DFT results

Formula; Functional; Nearest neighbours (P–O) [Å]; Nearest neighbours (Al–O) [Å]
AlVO4-type aluminum phosphate; DFT (r2SCAN); 1.49; 1.76